Computed values

We ran DFT-PBEsol on Cr4Ga (I4/m) and found that its volume per atom is 11.9 Å³ per atom.
We ran DFT (r2SCAN) on SrPH (R3m) and found that its volume per atom is 21.0 Å³ per atom.
We ran rigid-ion Morse (force field) on MgZn2O3 (Imm2) and found that its volume per atom is 11.8 Å³ per atom.
When O12PbRe4 (Im-3m) is calculated with DFT (r2SCAN), the volume per atom is 13.0 Å³ per atom.